Simulation summary

Crystal, Symmetry, Theory, Result
Ca7Ga3N2, Cmmm, r2SCAN meta-GGA, worst-axis resistivity scaling figure of merit ρ_0 × λ 41.9 ×10⁻¹⁶ Ω m²
Ba2Pt, R-3m, r²SCAN+rVV10, worst-axis resistivity scaling figure of merit ρ_0 × λ 41.1 ×10⁻¹⁶ Ω m²
Ba2Pd3CuSn4, P-4m2, r2SCAN meta-GGA, worst-axis resistivity scaling figure of merit ρ_0 × λ 36.5 ×10⁻¹⁶ Ω m²
Rh6B2P, C2/m, r2SCAN meta-GGA, worst-axis resistivity scaling figure of merit ρ_0 × λ 14.0 ×10⁻¹⁶ Ω m²
ordered Ba0.5Sr1.5Cu, C2/m, r²SCAN+rVV10, worst-axis resistivity scaling figure of merit ρ_0 × λ 49.0 ×10⁻¹⁶ Ω m²; transport spin polarization 7 %
Ba2PdAu3Zn4, P-4m2, r2SCAN meta-GGA, worst-axis resistivity scaling figure of merit ρ_0 × λ 27.8 ×10⁻¹⁶ Ω m²
Sr2Pd6As5, I4/mmm, r2SCAN meta-GGA, worst-axis resistivity scaling figure of merit ρ_0 × λ 19.3 ×10⁻¹⁶ Ω m²
ScRuAuZn, Pmmm, r2SCAN meta-GGA, worst-axis resistivity scaling figure of merit ρ_0 × λ 31.6 ×10⁻¹⁶ Ω m²